First-principles data

Task: estimate the DFT-r2SCAN result for SbAs3Te6 (P21/m) (+1.2% biaxial strain in the (001) plane).
Answer: average electron effective mass 0.21 m_0

Task: estimate the DFT-r2SCAN result for TlPb2InF8 (P2/m).
Answer: average electron effective mass 0.97 m_0

Q: What does WC give for trigonal C2 Ga1 In1 O2 Y2 (P3m1, no. 156) ((1,1) superlattice)?
A: The average electron effective mass is 0.68 m_0.

Q: What does DFT-HSE06 give for rhombohedral C2 Mg1 N4 Zn1 (R-3m, no. 166)?
A: The average electron effective mass is 0.78 m_0.

Q: What does DFT-r2SCAN give for cubic F6 Fr2 Na1 Y1 (Fm-3m, no. 225)?
A: The average electron effective mass is 0.40 m_0.

Task: estimate the DFT-r2SCAN result for trigonal C2 S2 Sc1 Y3 (P3m1, no. 156).
Answer: average electron effective mass 0.30 m_0

Task: estimate the r2SCAN+rVV10 result for triclinic C₇H₈O₉PbS (P-1, no. 2).
Answer: average electron effective mass 6.20 m_0

Task: estimate the r2SCAN+rVV10 result for Cs2RbAs2Cl9 (P-3m1).
Answer: average electron effective mass 0.58 m_0

Q: What does r2SCAN+U give for monoclinic Fe7 Mn1 O32 P8 (Pm, no. 6)?
A: The average electron effective mass is 14.00 m_0.

Task: estimate the r2SCAN+rVV10 result for CuC2NH2Br (P-1).
Answer: average electron effective mass 3.10 m_0

Task: estimate the DFT-PBEsol result for tetragonal Ba2 O5 Si1 Sr1 (I4/mcm, no. 140).
Answer: average electron effective mass 1.11 m_0

Task: estimate the r2SCAN+U result for cubic Am1 Mn1 O6 Sr2 (Fm-3m, no. 225).
Answer: average electron effective mass 2.50 m_0

Task: estimate the r2SCAN+rVV10 result for CsAgScCl5 (C2/c).
Answer: average electron effective mass 1.50 m_0

Task: estimate the HSE12 result for tetragonal Br1 O1 Sb1 (P4/nmm, no. 129) (+3% (001) biaxial strain).
Answer: average electron effective mass 0.34 m_0

Q: What does DFT-r2SCAN give for tetragonal Bi3 Li4 Sb1 Sr4 (I4mm, no. 107) (-0.75% strain applied along the [100] axis)?
A: The average electron effective mass is 0.53 m_0.

Q: What does DFT-r2SCAN give for La4Ti3O12 (R-3)?
A: The average electron effective mass is 3.40 m_0.

Q: What does DFT-r2SCAN give for hexagonal C2 S1 Se1 Y4 (P-6m2, no. 187)?
A: The average electron effective mass is 0.29 m_0.

Task: estimate the r2SCAN+rVV10 result for Bi2As2STe5 (R3m).
Answer: average electron effective mass 0.14 m_0

Task: estimate the r2SCAN+D3(BJ) result for trigonal Ga1 In5 S3 Se3 (P3m1, no. 156).
Answer: average electron effective mass 0.16 m_0

Q: What does r2SCAN+rVV10 give for ZnGa2Cl6 (C2/c)?
A: The average electron effective mass is 1.50 m_0.

Task: estimate the r2SCAN+D3(BJ) result for triclinic C₁₆H₁₆N₂Te₄ (P-1, no. 2) (remark: doubtful).
Answer: average electron effective mass 2.79 m_0

Q: What does r2SCAN+rVV10 give for rhombohedral Cl1 O1 Yb1 (R-3m, no. 166)?
A: The average electron effective mass is 43.00 m_0.

Q: What does r2SCAN+rVV10 give for orthorhombic Ag2 Cs2 Te4 Ti1 (C222, no. 21)?
A: The average electron effective mass is 0.89 m_0.

Q: What does rVV10 give for monoclinic Hf2 S5 Se1 Zr1 (Cm, no. 8) (remark: doubtful)?
A: The average electron effective mass is 0.64 m_0.

Task: estimate the DFT-PBEsol result for monoclinic Ge2 Lu2 O7 (C2/m, no. 12).
Answer: average electron effective mass 0.40 m_0

Q: What does r2SCAN+rVV10 give for Ba8As5Cl (I-4)?
A: The average electron effective mass is 0.63 m_0.

Task: estimate the r2SCAN+U result for Lu2NiMnO6 (P21/c).
Answer: average electron effective mass 2.70 m_0

Q: What does r2SCAN+D3(BJ) give for monoclinic Al2 Ga3 N1 P4 (Cm, no. 8)?
A: The average electron effective mass is 0.19 m_0.

Task: estimate the DFT-r2SCAN result for monoclinic Bi1 La1 Na2 S2 Se2 (P2/m, no. 10) (remark: doubtful).
Answer: average electron effective mass 0.40 m_0

Task: estimate the DFT-PBEsol result for trigonal As1 Mg2 P1 Sr1 (P3m1, no. 156).
Answer: average electron effective mass 0.37 m_0

Q: What does r2SCAN+rVV10 give for orthorhombic Ba3 Nb1 O1 P3 (Pnma, no. 62)?
A: The average electron effective mass is 1.20 m_0.

Q: What does DFT-r2SCAN give for monoclinic O4 Sb1 Y1 (P2₁/c, no. 14)?
A: The average electron effective mass is 0.56 m_0.